DFT results

C19H15N2P (P-1) | r2SCAN+rVV10 | ΔH$_{f}$ 0.04 eV per atom
Ca$_{3}$SiO$_{5}$ (No. 186), electron transport | HSE06 + spin-orbit coupling | thermoelectric power at 600 K and a carrier density of 1e+18 cm⁻³ -491 μV/K | thermoelectric power at 600 K and a carrier density of 1e+19 cm⁻³ -296 μV/K | thermoelectric power at 600 K and a carrier density of 1e+20 cm⁻³ -123 μV/K
nickel rhodium fluoride (NiRh$_{2}$F$_{11}$) (No. 45) | r2SCAN+U+rVV10 | Ni 3d orbital occupancy per atom 8.1 | occupied Ni 3d band center relative to the valence band maximum -2.83 eV | Rh 4d orbital occupancy per atom 6.5 | occupied Rh 4d band center relative to the valence band maximum -3.90 eV | F 2p orbital occupancy per atom 5.5 | occupied F 2p band center relative to the valence band maximum -3.69 eV
sodium silver chloride (Na$_{5}$AgCl$_{6}$) (No. 12) | r2SCAN shifted to the HSE06 gap | photon energy at which the direct absorption coefficient reaches 1 μm⁻¹ 5.80 eV | theoretical onset energy in excess of the band gap E$_{g}$ 0.96 eV | photon energy at which the direct absorption coefficient reaches 10 μm⁻¹ 6.80 eV | direct contribution to the absorption coefficient at 589 nm 0.00 per μm | ideal solar cell efficiency η (thickness L = 0.5 μm, direct absorption) 0.0 %